{"formula": "trigonal HfZr3Pb2As2 (hafnium zirconium lead arsenide)", "sg": "P-3m1, no. 164", "case": "ordering with P-3m1 symmetry, 0% of pairs unlike", "xc": "DFT-HSE06", "remark": "doubtful: it includes the strain energy of another functional's geometry", "E − E(P3m1 ordering) [meV per atom]": 1.192}